DFT results

With r²SCAN, we obtain for MnLi2N2 (P-3m1, No. 164) a VB1–VB2 splitting in the spin channel of the VBM of 0.00 eV.
Calculations on NpIn2Ca3N6 (C2/m, No. 12) with r²SCAN yield a VB1–VB2 splitting in the spin channel of the VBM of 0.00 eV.
With r²SCAN+rVV10, we obtain for PuTlBr6 (R-3, No. 148) a VB1–VB2 splitting in the spin channel of the VBM of 0.00 eV.
With r²SCAN+U+rVV10, we obtain for MnF4 (Pnma, No. 62) a VB1–VB2 splitting in the spin channel of the VBM of 0.00 eV.
Calculations on TiYO3 (Cc, No. 9) with r²SCAN+U yield a VB1–VB2 splitting in the spin channel of the VBM of 0.42 eV.
With r²SCAN+U, we obtain for ZnCrO5P (C2/c, No. 15) a VB1–VB2 splitting in the spin channel of the VBM of 0.00 eV.
With r²SCAN, we obtain for Sr3CuTa2O9 (C2/m) a VB1–VB2 splitting in the spin channel of the VBM of 0.54 eV.
Calculations on CeCoF6 (R-3m) with r²SCAN+U yield a VB1–VB2 splitting in the spin channel of the VBM of 0.00 eV.